First-principles data

According to HSE06, LiTaTeO6 (R3) has a magnetic moment of 0.00 μB/formula unit.
At the r2SCAN+rVV10 level, Fe4CoSi (P4/mmm) (remark: other calculations of this phase find no net moment) shows a magnetic moment of 11.64 μB/formula unit.
According to LDA, TiCr2Pt9 (P4/mmm) has a magnetic moment of 5.49 μB/formula unit.
According to r2SCAN, beta-CsBiS2 has a magnetic moment of 0.00 μB/formula unit.